{"formula": "tetragonal K2PdBr4 (potassium tetrabromopalladate(II))", "sg": "P4/mmm, #123", "case": "+3% uniaxial deformation along [001]", "xc": "GGA-PBEsol", "ΔE vs. the undeformed cell [meV atom⁻¹]": 1.480, "σ_uniaxial (tensile > 0) [GPa]": 0.510}
{"formula": "hexagonal Os3V", "sg": "P63/mmc, #194", "xc": "GGA-PBE", "volumetric mass density [g cm⁻³]": 18.36, "atomisation energy per atom [eV per atom]": 7.75, "D(EF) [per eV per atom]": 1.40}
{"formula": "tetragonal AlB2N3", "sg": "I-4m2, #119", "case": "(100) biaxial strain, ε = +0.5%", "xc": "DFT-LDA", "remark": "doubtful", "direction-averaged hole mass mh (harmonic mean) [m₀]": 0.817}
{"formula": "breithauptite (NiSb)", "sg": "P63/mmc", "case": "+1.5% uniaxial strain along [0001]", "xc": "WC", "mean density of states in a window of roughly ±0.2 eV centred on EF [states/eV per atom]": 0.487, "Fermi-surface average of vF [10⁵ m/s]": 6.350}
{"formula": "tetragonal ordered Ta0.5Nb0.5Co3", "sg": "P4/mmm, #123", "case": "pressure: 12 GPa", "xc": "GGA-PBE", "dilatation ΔV/V [%]": -4.375}
{"formula": "cubic PdMg2Sb", "sg": "Fm-3m, #225", "xc": "r2SCAN+rVV10", "volumetric mass density [g cm⁻³]": 6.01, "energy relative to the most stable decomposition products [meV atom⁻¹]": 247, "atomisation energy per atom [eV per atom]": 3.07, "D(EF) [per eV per atom]": 0.34}
{"formula": "tetragonal CaZnSe4C4N4", "sg": "I-4, #82", "xc": "r2SCAN, of the electrons alone, at long wavelengths", "index of refraction (n)": 1.798, "birefringence magnitude": 0.093}
{"formula": "monoclinic Zn2CdMg3O6", "sg": "Pm, #6", "xc": "r2SCAN meta-GGA", "calculated smallest direct gap [eV]": 1.710}
{"formula": "trigonal Ga2InP2As", "sg": "P3m1, #156", "xc": "PET-OMat-S (machine-learned potential)", "average volume per atom [Å³ per atom]": 23.7}
{"formula": "1T-iridium ditelluride", "xc": "anisotropic Eliashberg theory in r2SCAN", "Tc (anisotropic Eliashberg, r2SCAN) [K]": 5.3}
{"formula": "orthorhombic TaAgTl2S4", "sg": "Fddd, #70", "xc": "r2SCAN+rVV10", "volumetric mass density [g cm⁻³]": 6.42, "energy relative to the most stable decomposition products [meV atom⁻¹]": 11, "atomisation energy per atom [eV per atom]": 4.28}
{"formula": "LiYZrO4", "sg": "P2/c", "xc": "r2SCAN meta-GGA", "total magnetic moment per atom [μB per atom]": 0.00}
{"formula": "rock-salt ScAs", "sg": "Fm-3m", "case": "at 10 GPa", "xc": "GGA-PBEsol", "remark": "without LO-TO splitting", "highest Γ-point phonon frequency [cm⁻¹]": 294}
{"formula": "tetragonal Ni8Mg", "sg": "P4/mmm, #123", "xc": "r2SCAN meta-GGA", "largest atom-resolved magnetic moment [μB]": 0.85, "saturation magnetization [T]": 0.60, "absolute value of the spin polarization at EF [%]": 71, "FM stabilisation energy against the most favourable competing order [meV per magnetic atom]": 8}
{"formula": "monoclinic Cr2AuLiO4", "sg": "Cm, #8", "xc": "r2SCAN+U", "average volume per atom [Å³ per atom]": 10.5}
{"formula": "tetragonal Ni2LiP2", "sg": "I4/mmm, #139", "xc": "phonons alone in PBEsol, at 300 K", "300 K mean free path of conduction electrons [nm]": 7.0}
{"formula": "tetragonal AlCd2NaO4", "sg": "I-42m, #121", "xc": "r2SCAN meta-GGA", "volumetric mass density [g cm⁻³]": 5.00, "atomisation energy per atom [eV per atom]": 4.24}
{"formula": "tetragonal PdHf2H2", "sg": "I4/mmm, #139", "case": "compare: mixture", "xc": "DFT-LDA", "DFT-LDA atomic volume [Å³ per atom]": 11.84, "formation energy in the local density approximation [eV per atom]": -0.657}
{"formula": "orthorhombic CdV2O6 (cadmium metavanadate)", "sg": "Cmce, #64", "xc": "r2SCAN+rVV10", "volumetric mass density [g cm⁻³]": 4.20, "atomisation energy per atom [eV per atom]": 5.46, "lab value": "CdV2O6 (C2/m): density = 4280 kg/m³"}
{"formula": "hexagonal AlBaSi", "sg": "P-6m2, #187", "xc": "GGA-PBEsol", "K0 [GPa]": 52}
{"formula": "triclinic VRbTeO6", "sg": "P1, #1", "xc": "r2SCAN meta-GGA", "remark": "the magnetic order is undecided", "largest atom-resolved magnetic moment [μB]": 0.21, "saturation magnetization [T]": 0.00, "absolute value of the spin polarization at EF [%]": 79}
{"formula": "RbTlSn2Se6", "sg": "P1", "xc": "r2SCAN+rVV10", "total magnetic moment per atom [μB per atom]": 0.00}
{"formula": "trigonal Cu2Pt4Rh3", "sg": "P-3m1, #164", "case": "wavelength: 633, thickness: 10", "xc": "PBEsol, from the optical spectrum", "Drude plasma frequency [eV]": 6.19}
{"formula": "InGaAlP3", "sg": "P3m1", "xc": "PET-OMAD-S (machine-learned potential)", "remark": "without LO-TO splitting", "highest Γ-point phonon frequency [cm⁻¹]": 428}